Computed values

Crystal & Space group & System & Method & Remark & r2SCAN final-state (FS) energy of H2O split into neighbouring adsorbates [eV] \\
\hline
Hf2TiN & Immm & (103) surface & DFT (r2SCAN) & on (103), O next to Hf, H to Hf and Ti & -3.28 \\